First-principles data

Ba3Sc2V2As2O5 [I4/mmm], u: 4.8, double counting: following, bands: pbesol, kelvin: 600 by PBEsol+DMFT at 600 K with U = 4.8 eV, paramagnetic => paramagnetic DMFT band gap 0.0 eV, largest long-lived local moment along one axis in paramagnetic DMFT 1.57 μ_B, largest unscreened (instantaneous) local moment along one axis within DMFT 2.36 μ_B
YNb2Fe9 [R-3m] by PBEsol+DMFT at 600 K with a fixed double counting, paramagnetic => paramagnetic DMFT band gap 0.0 eV, effective mass enhancement from dynamical mean-field theory 2.79, Sommerfeld coefficient γ per formula unit from DMFT 211.7 mJ/(mol K²), largest unscreened (instantaneous) local moment along one axis within DMFT 2.26 μ_B, largest long-lived local moment along one axis in paramagnetic DMFT 1.55 μ_B
Mn2NbSn [Fm-3m], double counting: fixed, bands: r2scan, kelvin: 600 by r2SCAN+DMFT at 600 K with a fixed double counting, paramagnetic => paramagnetic DMFT band gap 0.0 eV, largest long-lived local moment along one axis in paramagnetic DMFT 1.01 μ_B, largest unscreened (instantaneous) local moment along one axis within DMFT 2.24 μ_B
marcasite cobalt disulphide, j: 0.44, double counting: fixed, bands: r2scan, kelvin: 600 by r2SCAN+DMFT at 600 K with J = 0.44 eV and a fixed double counting, paramagnetic => paramagnetic DMFT band gap 0.0 eV, largest long-lived local moment along one axis in paramagnetic DMFT 0.60 μ_B, largest unscreened (instantaneous) local moment along one axis within DMFT 1.35 μ_B; vs experiment: CoS2 (Pa-3): band gap = 0 eV (a metal, no gap)
FeB3 [P21/m] by r2SCAN+DMFT at 600 K with a fixed double counting, paramagnetic => paramagnetic DMFT band gap 0.0 eV, largest unscreened (instantaneous) local moment along one axis within DMFT 1.66 μ_B, largest long-lived local moment along one axis in paramagnetic DMFT 0.32 μ_B
Na3FeSc2Ir2O9 [P-6m2], double counting: following, kelvin: 600 by r2SCAN+DMFT at 600 K, paramagnetic => paramagnetic DMFT band gap 2.3 eV, largest long-lived local moment along one axis in paramagnetic DMFT 4.62 μ_B, largest unscreened (instantaneous) local moment along one axis within DMFT 4.65 μ_B
ScNbV4In2 [P4/mmm], j: 0.5, double counting: fixed, bands: r2scan, kelvin: 600 by r2SCAN+DMFT at 600 K with J = 0.5 eV and a fixed double counting, paramagnetic => paramagnetic DMFT band gap 0.0 eV, effective mass enhancement from dynamical mean-field theory 1.48, Sommerfeld coefficient γ per formula unit from DMFT 33.1 mJ/(mol K²), largest long-lived local moment along one axis in paramagnetic DMFT 0.62 μ_B, largest unscreened (instantaneous) local moment along one axis within DMFT 1.98 μ_B
L21 Co2FeIn by r2SCAN+DMFT at 600 K with a fixed double counting, paramagnetic => paramagnetic DMFT band gap 0.0 eV, largest unscreened (instantaneous) local moment along one axis within DMFT 2.87 μ_B, largest long-lived local moment along one axis in paramagnetic DMFT 2.68 μ_B
MnFe4Ga [P-1] by r2SCAN+DMFT at 600 K with a fixed double counting, paramagnetic => paramagnetic DMFT band gap 0.0 eV, largest unscreened (instantaneous) local moment along one axis within DMFT 3.09 μ_B, largest long-lived local moment along one axis in paramagnetic DMFT 2.62 μ_B
MnFeGa2 [Pmmm], double counting: fixed, bands: pbesol, kelvin: 600 by PBEsol+DMFT at 600 K with a fixed double counting, paramagnetic => paramagnetic DMFT band gap 0.0 eV, largest long-lived local moment along one axis in paramagnetic DMFT 2.97 μ_B, largest unscreened (instantaneous) local moment along one axis within DMFT 3.25 μ_B
MnFeN2 [P-4m2], double counting: fixed, bands: r2scan, kelvin: 600 by r2SCAN+DMFT at 600 K with a fixed double counting, paramagnetic => paramagnetic DMFT band gap 0.0 eV, largest long-lived local moment along one axis in paramagnetic DMFT 0.62 μ_B, largest unscreened (instantaneous) local moment along one axis within DMFT 1.98 μ_B
V7Mn5C4 [P4/mmm], double counting: fixed, bands: pbesol, kelvin: 600 by PBEsol+DMFT at 600 K with a fixed double counting, paramagnetic => paramagnetic DMFT band gap 0.0 eV, effective mass enhancement from dynamical mean-field theory 1.70, Sommerfeld coefficient γ per formula unit from DMFT 76.7 mJ/(mol K²), largest long-lived local moment along one axis in paramagnetic DMFT 0.92 μ_B, largest unscreened (instantaneous) local moment along one axis within DMFT 2.21 μ_B
Nb16CrAl7C8 [P-6m2], double counting: fixed, bands: r2scan, kelvin: 600 by r2SCAN+DMFT at 600 K with a fixed double counting, paramagnetic => paramagnetic DMFT band gap 0.0 eV, largest long-lived local moment along one axis in paramagnetic DMFT 2.62 μ_B, largest unscreened (instantaneous) local moment along one axis within DMFT 3.19 μ_B
Ti2NbB4 [Imm2], double counting: fixed, bands: r2scan, kelvin: 600 by r2SCAN+DMFT at 600 K with a fixed double counting, paramagnetic => paramagnetic DMFT band gap 0.0 eV, effective mass enhancement from dynamical mean-field theory 1.10, Sommerfeld coefficient γ per formula unit from DMFT 4.7 mJ/(mol K²), largest long-lived local moment along one axis in paramagnetic DMFT 0.05 μ_B, largest unscreened (instantaneous) local moment along one axis within DMFT 1.69 μ_B
Ca2NiSi3 [Fmmm] by PBEsol+DMFT at 600 K with a fixed double counting, paramagnetic => paramagnetic DMFT band gap 0.0 eV, effective mass enhancement from dynamical mean-field theory 1.07, Sommerfeld coefficient γ per formula unit from DMFT 6.3 mJ/(mol K²), largest unscreened (instantaneous) local moment along one axis within DMFT 0.92 μ_B, largest long-lived local moment along one axis in paramagnetic DMFT 0.05 μ_B
L10 MnGa by r2SCAN+DMFT at 600 K with a fixed double counting, paramagnetic => paramagnetic DMFT band gap 0.0 eV, largest unscreened (instantaneous) local moment along one axis within DMFT 3.19 μ_B, local magnetic moment at long times in dynamical mean-field theory 2.85 μ_B
Co4Ni [I4/m], u: 4.0, double counting: fixed, bands: pbesol, kelvin: 600 by PBEsol+DMFT at 600 K with U = 4 eV and a fixed double counting, paramagnetic => paramagnetic DMFT band gap 0.0 eV, effective mass enhancement from dynamical mean-field theory 1.66, Sommerfeld coefficient γ per formula unit from DMFT 51.4 mJ/(mol K²), largest long-lived local moment along one axis in paramagnetic DMFT 0.63 μ_B, largest unscreened (instantaneous) local moment along one axis within DMFT 1.59 μ_B
Fe3CoB4 [Pm] by PBEsol+DMFT at 600 K with a fixed double counting, paramagnetic => paramagnetic DMFT band gap 0.0 eV, effective mass enhancement from dynamical mean-field theory 2.30, Sommerfeld coefficient γ per formula unit from DMFT 63.1 mJ/(mol K²), largest unscreened (instantaneous) local moment along one axis within DMFT 1.92 μ_B, largest long-lived local moment along one axis in paramagnetic DMFT 0.94 μ_B
Ti6Mo2Mn11 [P-6m2], double counting: fixed, bands: pbesol, kelvin: 600 by PBEsol+DMFT at 600 K with a fixed double counting, paramagnetic => paramagnetic DMFT band gap 0.0 eV, effective mass enhancement from dynamical mean-field theory 1.82, Sommerfeld coefficient γ per formula unit from DMFT 168.9 mJ/(mol K²), largest long-lived local moment along one axis in paramagnetic DMFT 0.90 μ_B, largest unscreened (instantaneous) local moment along one axis within DMFT 2.27 μ_B
FeCoPd3Ge3 [P-31m], double counting: fixed, bands: r2scan, kelvin: 600 by r2SCAN+DMFT at 600 K with a fixed double counting, paramagnetic => paramagnetic DMFT band gap 0.0 eV, largest long-lived local moment along one axis in paramagnetic DMFT 1.67 μ_B, largest unscreened (instantaneous) local moment along one axis within DMFT 2.18 μ_B
Zr3Fe2CoSn3 [P-62m], double counting: fixed, bands: pbesol, kelvin: 600 by PBEsol+DMFT at 600 K with a fixed double counting, paramagnetic => paramagnetic DMFT band gap 0.0 eV, effective mass enhancement from dynamical mean-field theory 1.79, Sommerfeld coefficient γ per formula unit from DMFT 29.8 mJ/(mol K²), largest long-lived local moment along one axis in paramagnetic DMFT 0.73 μ_B, largest unscreened (instantaneous) local moment along one axis within DMFT 1.92 μ_B
Co6Ni4Pd3Cu11 [I4/mmm], double counting: fixed, bands: pbesol, kelvin: 600 by PBEsol+DMFT at 600 K with a fixed double counting, paramagnetic => paramagnetic DMFT band gap 0.0 eV, effective mass enhancement from dynamical mean-field theory 2.30, Sommerfeld coefficient γ per formula unit from DMFT 169.6 mJ/(mol K²), largest long-lived local moment along one axis in paramagnetic DMFT 1.00 μ_B, largest unscreened (instantaneous) local moment along one axis within DMFT 1.67 μ_B
Hf2Ta2C3 [C2/m] by PBEsol+DMFT at 600 K with a fixed double counting, paramagnetic => paramagnetic DMFT band gap 0.0 eV, effective mass enhancement from dynamical mean-field theory 1.04, Sommerfeld coefficient γ per formula unit from DMFT 5.2 mJ/(mol K²), largest unscreened (instantaneous) local moment along one axis within DMFT 1.63 μ_B, largest long-lived local moment along one axis in paramagnetic DMFT 0.01 μ_B
YFeC [P4_2/mmc], double counting: fixed, bands: pbesol, kelvin: 600 by PBEsol+DMFT at 600 K with a fixed double counting, paramagnetic => paramagnetic DMFT band gap 0.0 eV, effective mass enhancement from dynamical mean-field theory 3.80, Sommerfeld coefficient γ per formula unit from DMFT 31.3 mJ/(mol K²), largest long-lived local moment along one axis in paramagnetic DMFT 1.49 μ_B, largest unscreened (instantaneous) local moment along one axis within DMFT 2.14 μ_B